{"formula": "AgBSe2", "sg": "I-42d", "case": "self-trapped electron", "xc": "r2SCAN meta-GGA", "remark": "no self-trapped carrier was found", "E_ST [eV]": 0.00}